SrMgRh2Ga2 [P-3m1]; r2SCAN; incompressibility 78 GPa
Al3Ge2Hf3Ir [P-62m, No. 189]; r2SCAN; incompressibility 140 GPa
CdCl6CsSc [P312, No. 149]; PBEsol; incompressibility 16 GPa
ordered Cd0.75Zn0.25S [Pmn2_1, No. 31]; r2SCAN+rVV10; incompressibility 67 GPa
IrO4Sc [P2/c, No. 13]; r2SCAN; incompressibility 194 GPa
Ag2GePbS2Se2 [C2, No. 5]; PET-MAD-S 1.6 (machine-learned potential); incompressibility 34 GPa
CoPtRuV [Pmmm, No. 47]; r2SCAN; incompressibility 218 GPa
CuPbScTe3 [Cmcm, No. 63]; r2SCAN+rVV10; incompressibility 50 GPa
ordered Ba0.5Sr0.5ZnSi [P-3m1, No. 164]; PBEsol; incompressibility 53 GPa
FePt9W2 [P4/mmm, No. 123]; EAM (force field); incompressibility 232 GPa
C4Ca2LaRu [C2/m, No. 12]; r2SCAN; incompressibility 77 GPa
SrCaSn3O8 [Cm]; rigid-ion Morse (force field); incompressibility 104 GPa
V3Ir5 [Cmmm]; r2SCAN; incompressibility 311 GPa
As2In3La [P-3m1, No. 164]; PET-MAD-S 1.6 (machine-learned potential); incompressibility 60 GPa
SiTa2V3 [R-3m, No. 166]; r2SCAN; incompressibility 207 GPa
Ac2Cs3LaS6 [C2/m, No. 12]; r2SCAN+rVV10; incompressibility 40 GPa